Calculated properties

formula  space group  theory  cell volume V [Å³]  number of atoms in the cell
ordered Rb₀.₅Na₀.₅AgSe  C2/m, monoclinic  DFT-HSE06  433.0  12